We ran a learned potential, harmonic, at constant volume, without any electrons' part, on a structure that the potential relaxed and DFT didn't on triclinic MoZn4In7Sn4Sb15I (P1) and found that its harmonic phonon heat capacity at 298 K calculated with a machine-learned potential is 771 J/(mol K).